Computed values

[r2SCAN] orthorhombic NaNi34Zn23GaGe5 (#65): volume of the unit cell = 1491 Å³, number of atoms in the cell = 128
[PBEsol] rhombohedral Sc4RhCu2In (#166): volume of the conventional unit cell (hexagonal axes) = 427.7 Å³, number of formula units Z = 3, volume per atom = 17.82 Å³